At the DFT (LDA) level, trigonal HgPb2Se2Te (P-3m1, no. 164) shows a unit cell volume (6 atoms) of 163.4 Å³.
According to DFT-HSE06, TiRhCuSn (F-43m) has a unit cell volume (16 atoms) of 244.4 Å³.
At the DFT-r2SCAN level, half-Heusler SnAuMg shows a unit-cell volume of 266.6 Å³, a number of formula units Z of 4 and a volume per atom of 22.22 Å³.
According to DFT-r2SCAN, Y3SnS2 (Immm) has a volume of the conventional unit cell (12 atoms) of 291.6 Å³.
At the r2SCAN+rVV10 level, rhombohedral Pb2Se3 (R-3c, no. 167) shows a volume of the unit cell (hexagonal axes, Z = 6) of 913.4 Å³.
According to PET-OMAD-S (machine-learned potential), chalcopyrite AlAgSe2 (I-42d, no. 122) has a cell volume V (16 atoms) of 385.2 Å³.
According to DFT-PBE, ZnGeO3 ilmenite has a unit cell volume (hexagonal axes, Z = 6) of 310.4 Å³ and a volume per atom of 10.35 Å³.
At the DFT-PBE level, orthorhombic Ni4Fe6DySi2 (Immm, no. 71) shows a unit cell volume of 323.7 Å³ and a number of formula units Z of 2.
At the DFT-PBEsol level, tetragonal In2Cu (I4/mmm, no. 139) shows a volume of the unit cell (6 atoms) of 117.6 Å³ and a volume per atom of 19.60 Å³.
At the DFT-PBEsol level, A-type Sc2O3 shows a unit cell volume (Z = 1) of 54.02 Å³.
According to MACE-MPA-0 (machine-learned potential), monoclinic CaSb2 (P21/m, no. 11) has a conventional cell volume (6 atoms) of 176.9 Å³.
According to r2SCAN+D3(BJ), monoclinic SiWO5 (C2/c, no. 15) has a volume of the unit cell of 345.2 Å³, a number of atoms in the cell of 28 and a volume per atom of 12.33 Å³.
According to SCAN+rVV10, WCo3In2 (P4/mmm) has a unit cell volume (Z = 1) of 82.92 Å³.
At the DFT (LDA) level, trigonal MgBrI (P3m1, no. 156) shows a unit cell volume of 85.54 Å³ and a number of atoms in the cell of 3.
At the revTPSS level, orthorhombic Pt3KCsSe4 (Fmm2, no. 42) shows a unit-cell volume of 1052 Å³ and a number of atoms in the cell of 36.
According to r2SCAN+rVV10, triclinic TaTe2Br6 (P-1, no. 2) has a unit-cell volume (Z = 2) of 606.1 Å³.
At the r2SCAN+rVV10 level, BiOS (P-1) shows a unit cell volume of 936.5 Å³ and a number of formula units Z of 16.
According to DFT-PBEsol, orthorhombic Ti2ScO4 (Cmmm, no. 65) has a unit cell volume (Z = 2) of 145.5 Å³.
At the DFT-r2SCAN level, orthorhombic Nb4TaCN4 (Amm2, no. 38) shows a unit cell volume of 219.4 Å³ and a number of formula units Z of 2.
At the DFT-r2SCAN level, tetragonal AlTc2 (I4/mmm, no. 139) shows a unit cell volume of 83.46 Å³ and a number of atoms in the cell of 6.
At the PET-OMat-S (machine-learned potential) level, IrNi7Ge2Si6 (Pm) shows a volume of the conventional unit cell (Z = 1) of 205.5 Å³.
At the PET-MAD-S 1.6 (machine-learned potential) level, rhombohedral ScGa5InP7 (R3m, no. 160) shows a unit cell volume (hexagonal axes) of 916.1 Å³ and a number of atoms in the cell of 42.
According to MACE-MPA-0 (machine-learned potential), hexagonal Ca4As2Se (P-6m2, no. 187) has a volume of the conventional unit cell of 256.0 Å³ and a number of formula units Z of 1.
At the DFT-PBEsol level, Ba2ZrTiN4 (P4mm) shows a cell volume (8 atoms) of 133.4 Å³ and a volume per atom of 16.68 Å³.
According to DFT-r2SCAN, Rb4CaP (P4/nmm) has a unit cell volume of 1515 Å³ and a number of atoms in the cell of 24.
At the rVV10 level, rhombohedral CaS2C2O6F6 (R-3, no. 148) shows a cell volume (hexagonal axes) of 762.8 Å³ and a number of atoms in the cell of 51.
At the DFT-PBEsol level, tetragonal BPSe4 (I-4, no. 82) shows a unit cell volume of 267.0 Å³, a number of atoms in the cell of 12 and a volume per atom of 22.25 Å³.
At the DFT-r2SCAN level, orthorhombic La4Eu4Sb3As (Amm2, no. 38) shows a cell volume V (24 atoms) of 781.4 Å³ and a volume per atom of 32.56 Å³.
At the DFT-r2SCAN level, cubic LiSiB (F-43m, no. 216) shows a unit-cell volume (Z = 4) of 124.4 Å³.
According to vdW-DF3-opt2, tetragonal Ga3NiCo2 (P4/mmm, no. 123) has a unit cell volume of 70.60 Å³, a number of atoms in the cell of 6 and a volume per atom of 11.77 Å³.
At the DFT (LDA) level, D03 YMg3 shows a unit-cell volume (16 atoms) of 366.3 Å³ and a volume per atom of 22.89 Å³.
According to r2SCAN+rVV10, trigonal SnZnN2 (P31m, no. 157) has a conventional cell volume of 643.2 Å³ and a number of formula units Z of 12.